DFT results

According to DFT (r2SCAN), a TaSi2/AlGaN2(000-1) Schottky junction has an interfacial energy of 1.64 J/m^2.

According to Boltzmann equation in r2SCAN, Na4Ca2MgSi2N6 in C2/m has a coherence fraction κ_C/(κ_P + κ_C) at 300 K from r2SCAN BTE calculations of 12.00 %, a r2SCAN Boltzmann-transport lattice thermal conductivity anisotropy (highest/lowest direction) at 300 K of 2.22, a minimum over directions of the lattice thermal conductivity κ_l at 300 K from r2SCAN Boltzmann transport of 3.95 W m-1 K-1, an average frequency-normalised phonon broadening at 300 K at the r2SCAN level of 2.8 % and an orientationally averaged κ_lat at 300 K from r2SCAN of 5.58 W m-1 K-1.

According to DFT (r2SCAN), CaLaCuSi3 in Fmmm has an electrical resistivity at 300 K of 46.0 micro-ohm cm.

According to DFT (r2SCAN), a v_F^× center in magnesium fluoride in Pbcn (at the F-rich extreme) has a formation energy E_f of 7.29 eV.